Q: What does r2SCAN give for Sn₄PbMgSe₃S₃ (P2/m)?
A: The elastic Debye temperature is 252.2 K.

Q: What does r2SCAN give for the In 3d XPS peak of In₄NiLa (Cmcm) (reference: indium, in space group 139)?
A: The binding energy from the Fermi level is 443.78 eV, the binding energy shift is -0.12 eV, the initial state part of the shift is -0.10 eV and the screening part of the shift is -0.02 eV.

Q: What does r2SCAN+rVV10 give for InErBa₂S₅ (Cmc2₁)?
A: The electron effective mass is 0.35 m_e.

Task: estimate the r2SCAN result for Sn₄AuSr (Cmcm).
Answer: colour CIELAB (L*) 85, colour CIELAB (a*) -2, colour CIELAB (b*) 1 and colour CIELAB (C*) 2